trigonal SrZnAsO [P-3m1] by r²SCAN => ⟨ε_static⟩ 12.2, average polar phonon energy 45 meV, average phonon energy 25 meV
trigonal BaSr2O3 [P-3m1] by r²SCAN => ⟨ε_static⟩ 24.6, average polar phonon energy 54 meV, average phonon energy 25 meV
scheelite-type strontium molybdate [I41/a] by r²SCAN => ⟨ε_static⟩ 9.2, average polar phonon energy 48 meV, average phonon energy 44 meV [observed: static permittivity 9.49 (ceramic, microwave frequency)]
rhombohedral Zn2SeS [R3m] by r²SCAN => ⟨ε_static⟩ 9.1, average polar phonon energy 36 meV, average phonon energy 23 meV